{"formula": "monoclinic zirconium(IV) oxide", "sg": "P21/c", "case": "strontium–fluorine defect pair (Sr_Zr–F_O)", "xc": "r²SCAN", "remark": "the host may rearrange around F_O–Sr_Zr(+1)", "trap level Et − Ev (+/−) [eV]": 0.29}
{"formula": "Mg8SeTe7", "sg": "Fmm2", "case": "+1.5% biaxial strain in the (100) plane", "xc": "r²SCAN", "electron band mass [m_e]": 0.21}
{"formula": "MoGdN3", "sg": "C2/c", "xc": "r²SCAN", "ΔEf [eV per atom]": -1.1}
{"formula": "AlB2-type ZrB2", "sg": "P6/mmm", "case": "+1% biaxial strain in the (10-10) plane, other dimensions held", "xc": "GGA-PBEsol", "lowest Γ-point phonon frequency excluding acoustic modes (imaginary reported as negative) [cm-1]": 443.6}
{"formula": "Al2PtMo", "sg": "P4/mmm", "xc": "HSE", "atomic volume [A^3/atom]": 15}
{"formula": "Sn2K2Ge2O7", "sg": "P-3m1", "xc": "r2SCAN shifted to the HSE06 gap", "n(0)": 1.90, "electronic contribution to the dielectric constant": 3.60, "n at 589 nm": 1.97, "Δn (long-wavelength limit)": 0.103, "birefringence Δn at 589 nm": 0.144, "Vd": 16}
{"formula": "HfNpSr2O6", "sg": "C2/m", "xc": "r2SCAN shifted to the HSE06 gap", "refractive index nb at 589 nm": 1.97, "real part of the refractive index at 589 nm with the electric field 16° off the a axis": 1.97, "refractive index (589 nm, 19° from c)": 1.99}
{"formula": "AlHfIr2", "sg": "I4/mmm", "xc": "r²SCAN", "DOS at EF with SOC [per eV per atom]": 0.19, "cohesive energy including spin-orbit coupling [eV per atom]": 6.65}
{"formula": "PtMo2", "sg": "C2/m", "xc": "r²SCAN", "energy width ΔE of the hyperbolic window [eV]": 0.00, "average interband contribution to Im(ε) in the 800–2500 nm range": 65}
{"formula": "orthorhombic Zn2SnO4(100) [spinel (110)] on cubic HfPdSn(110)", "xc": "r2SCAN+rVV10", "interface separation energy [J m⁻²]": 2.75, "minimum interfacial distance [Å]": 1.92, "interface dipole [eV]": 0.51}
{"formula": "lithium zinc orthophosphate", "sg": "I-4", "case": "+1% [100] uniaxial strain", "xc": "HSE06+BSE", "exciton binding energy (lowest direct state) [eV]": 1.265, "energy of the lowest optically active exciton [eV]": 5.870, "refractive index n at 589 nm with electron-hole interaction": 1.695}
{"formula": "Np3CeCs2O12", "sg": "R-3m", "xc": "r2SCAN+U", "nearest-neighbour Np–O distance [Å]": 1.98, "nearest-neighbour Ce–O distance [Å]": 2.24, "nearest-neighbour Cs–O distance [Å]": 3.44}